According to r2SCAN+D4, Al2TeSe (P-6m2) has a volume of the conventional unit cell of 226.7 Å³ and a number of formula units Z of 2.
At the vdW-DF2 level, kesterite Cu2ZnGeS4 shows a volume of the conventional unit cell of 335.7 Å³ and a number of atoms in the cell of 16.
According to SOGGA11, NbCoNiAl (F-43m) has a volume of the conventional unit cell (16 atoms) of 217.8 Å³.
At the r2SCAN meta-GGA level, NaGa2 (I4/mmm) shows a volume of the conventional unit cell (Z = 2) of 117.1 Å³.
At the r2SCAN meta-GGA level, Bi3TeO7 (C2221) shows a volume of the conventional unit cell of 674.1 Å³ and a number of formula units Z of 4.
According to r2SCAN meta-GGA, Cs2Pb2STe2 (C2/m) has a volume of the conventional unit cell (Z = 2) of 623.8 Å³.
According to HSE06 hybrid DFT, double perovskite Ca3WO6 has a volume of the conventional unit cell of 257.2 Å³ and a number of formula units Z of 2.
At the r2SCAN meta-GGA level, AgCd2SbSe4 (Cm) shows a volume of the conventional unit cell of 456.2 Å³, a number of formula units Z of 2 and a volume per atom of 28.52 Å³.
According to r2SCAN meta-GGA, Cs5UO6 (C2/m) has a volume of the conventional unit cell (Z = 2) of 576.0 Å³.
According to r2SCAN meta-GGA, BaVO3 (P2_1/m) has a volume of the conventional unit cell (10 atoms) of 170.7 Å³.
At the PBEsol+D3 level, SrLa2S2F4 (I4/mmm) shows a volume of the conventional unit cell (Z = 2) of 314.9 Å³.
At the DFT-LDA level, SiGe3O8 (P3m1) shows a volume of the conventional unit cell (12 atoms) of 238.9 Å³.